* Eu2GeRuO8 (P1, #1): r²SCAN effective density of valence states at 300 K 4.3e+20 per cm³, distance to the next valence band of its spin 0.07 eV, distance to the valence top of the other spin 0.73 eV
* NbLiRbCl6 (P-31c, #163): r2SCAN+rVV10 effective density of valence states at 300 K 1.2e+21 per cm³, distance to the next valence band of its spin 0.00 eV, distance to the valence top of the other spin 2.60 eV